Simulation summary

Compound  Space group  Functional  Conventional cell volume (hexagonal axes) [Å³]  Number of atoms in the cell
rhombohedral PbMg(CO3)2  R-3c  r²SCAN  699.0  60